First-principles data

Cr2Te3 (R-3)
functional: HSE06 hybrid DFT
total magnetic moment: 0.09 μB per formula unit

CaLaO2 (R-3m)
functional: r2SCANh
magnetic moment: 0.00 μB per formula unit

PtTb4Zn3 (P4/mmm)
functional: r2SCAN meta-GGA
remark: 4f moments left out
magnetic moment: 0.00 μB per formula unit

Cu3Co4ZrO12 (Im-3)
functional: r2SCAN+U
net magnetic moment: 1.0 μB/formula unit

Ba2IrLaO6 (R-3)
functional: r2SCAN meta-GGA
total magnetic moment: 2.0 μB/formula unit

Ca3RuMnO7 (I4mm)
functional: PBE+U
remark: another spin order may be lower
total magnetic moment per formula unit: 4.50 μB

TiTaV2O8 (P2/m)
functional: DFT (PBEsol)
remark: another spin order may be lower
magnetic moment per formula unit: 3.00 μB

BaHfO4Pb (Pnma)
functional: HSEsol
M_tot per f.u.: 0.00 μ_B

La2AcS4 (Cmcm)
functional: DFT (PBEsol)
total magnetic moment: 0.00 μB per formula unit

NiO8Ta2Zr (P2)
functional: r2SCAN meta-GGA
remark: other calculations of this phase find no net moment
magnetic moment per formula unit: 2.00 μB

BaMn2O7Sr2 (I4/mmm)
functional: r2SCAN meta-GGA
remark: another spin order may be lower
total spin moment: 6.11 μB per formula unit

Co3Al2 (R-3m)
functional: MS0
remark: another spin order may be lower
net moment per formula unit: 3.0 μB

B2BiLuO6 (P21/m)
functional: r2SCAN meta-GGA
total spin moment per formula unit: 0.00 μB

F5FeSr (C2/c)
functional: r2SCAN meta-GGA
magnetic moment: 0.00 μB per formula unit

B2CuO4 (C2/c)
functional: MS-B86bl
remark: not the ground state
total magnetic moment per formula unit: 1.00 μB

La3N6V2 (I4/mmm)
functional: r2SCAN meta-GGA
net magnetic moment: 0.00 μB/formula unit

InTe2Ti (P4/mmm)
functional: SCAN
remark: another spin order may be lower
magnetic moment: 2.04 μB per formula unit

AlP3Si (Pnma)
functional: r2SCAN meta-GGA
M_tot per f.u.: 0.00 μ_B

Cu5In4Ni3 (P63/mmc)
functional: DFT (PBE)
magnetic moment per formula unit: 0.00 μB

MgRhAs (P4/nmm)
functional: r2SCAN meta-GGA
magnetic moment: 0.21 μB/formula unit

Pt3Si (I-4)
functional: r2SCAN meta-GGA
net magnetic moment: 0.00 μB per formula unit

Ca5Zn6 (Cmmm)
functional: r2SCAN meta-GGA
total spin moment: 0.00 μB/formula unit

NiPt2 (I4/mmm)
functional: rVV10
total magnetic moment: 1.53 μB per formula unit

NbOZr3 (Pm-3m)
functional: r2SCAN+rVV10
net magnetic moment: 0.00 μB/formula unit